Computed values

crystal & symmetry & theory & result \\
\hline
tetragonal Be₄B & P4/nmm & rev-vdW-DF2 & volume of the conventional unit cell (Z = 2) 78.10 Å³ \\
orthorhombic MoIn₂B₂ & Imm2 & GGA-PBEsol & unit cell volume (Z = 2) 152.7 Å³ \\
tetragonal CsFeAs & P4/nmm & r2SCAN+rVV10 & unit cell volume (6 atoms) 203.9 Å³ \\
rhombohedral TiAs₂S₆ & R3 & r2SCAN+D3(BJ) & unit cell volume (hexagonal axes) 635.9 Å³; number of atoms in the cell 27 \\
hexagonal TbFe₄Cd & P6₃/mmc & GGA-PBE & conventional cell volume (Z = 4) 370.3 Å³ \\
Cs2Zn3Te4 & Ibam & r2SCAN meta-GGA & volume of the conventional unit cell 1265 Å³; number of formula units Z 4 \\
rhombohedral Ca₂PF & R3̄m & r2SCAN meta-GGA & unit cell volume (hexagonal axes) 250.0 Å³; number of atoms in the cell 12 \\
tetragonal CaF₂ & P4₂/mnm & r2SCAN meta-GGA & unit cell volume (Z = 2) 95.02 Å³ \\
monoclinic Cd₆SSe₅ & Cm & Stillinger-Weber (force field) & unit cell volume (Z = 2) 652.6 Å³ \\
monoclinic BaI₂·2H₂O & C2/c & r2SCAN meta-GGA & cell volume V 678.6 Å³; number of formula units Z 4 \\
orthorhombic Ba₃Sr₃Ca₂ & Immm & r2SCAN meta-GGA & unit cell volume 909.9 Å³; number of formula units Z 2; volume per atom 56.87 Å³ \\
La2Rh4CuSn3 & P-4m2 & r2SCAN meta-GGA & conventional cell volume 208.9 Å³; number of atoms in the cell 10 \\
monoclinic Bi₂TeSeI₂ & Pm & r2SCAN+rVV10 & conventional cell volume 223.9 Å³; number of atoms in the cell 6 \\
cubic TbTeF & P2₁3 & r2SCAN meta-GGA & unit-cell volume (12 atoms) 270.5 Å³; volume per atom 22.54 Å³ \\
monoclinic Nb₁₀Mo₂C₁₁ & Cm & r2SCAN meta-GGA & volume of the unit cell 529.5 Å³; number of atoms in the cell 46 \\
cubic MgPt & Pm3̄m & r2SCAN meta-GGA & conventional cell volume 30.86 Å³; number of atoms in the cell 2 \\
orthorhombic Ga₃PAsSb & Imm2 & GGA-PBE & unit-cell volume (12 atoms) 298.8 Å³ \\
orthorhombic RbLi₂F₃ & Immm & r2SCAN+SOC & unit cell volume (12 atoms) 145.4 Å³; volume per atom 12.12 Å³ \\
TiO2 & P42/nmc & GGA-PBE & unit cell volume (Z = 2) 61.24 Å³ \\
OsAl2 & I4/mmm & r2SCAN meta-GGA & unit cell volume (6 atoms) 82.80 Å³ \\
trigonal InGaSeTe & P3m1 & PBE+D3(BJ) & unit-cell volume 237.3 Å³; number of formula units Z 2; volume per atom 29.66 Å³ \\
monoclinic ZrTe₃ & P2₁/m & r2SCAN+rVV10 & unit cell volume (Z = 2) 236.2 Å³ \\
monoclinic Pd₃AgAuSn & Pm & r2SCAN+SOC & unit-cell volume 99.09 Å³; number of atoms in the cell 6; volume per atom 16.51 Å³ \\
Hf2SbO2 & I4/mmm & r2SCAN meta-GGA & volume of the conventional unit cell (Z = 2) 153.6 Å³ \\